DFT-r2SCAN run on tetragonal La2Au2Sn (P4/mbm) finished: magnetic moment per formula unit = 0.00 μB
r2SCAN+U run on NaMn3(CO3)4 (R32) (remark: the magnetic order is undecided) finished: magnetic moment per formula unit = 14.0 μB